Simulation summary

LiIrGe (Fdd2, orthorhombic) was studied in r²SCAN, where its total magnetic moment equals 0.00 μB per formula unit.

Within r²SCAN+rVV10, BiSbSe3 (R3m, rhombohedral) is found to have a total magnetic moment of 0.00 μB per formula unit.

Within r²SCAN, TiCrAs2 (Pmc21, orthorhombic) (remark: doubtful; another spin order may be lower) is found to have a magnetic moment per formula unit of 3.09 μB.

Cu4NbPSe3 (R3m, rhombohedral) was studied in r²SCAN, where its total magnetic moment equals 0.00 μB per formula unit.

Within r²SCAN, Mg2CdBi2 (R3m) is found to have a net moment per formula unit of 0.00 μB.

EuIr2Si2 (I4/mmm, tetragonal) was studied in vdW-DF-cx, where its magnetic moment equals 6.72 μB/formula unit.

YbPd(CO3)2 (P-1, triclinic) was studied in r²SCAN, where its total spin moment equals 0.00 μB/formula unit.

La3Mn2N3P2 (I4/mmm, tetragonal) was studied in PBEsol+SOC (remark: another spin order may be lower), where its magnetic moment equals 3.35 μB/formula unit.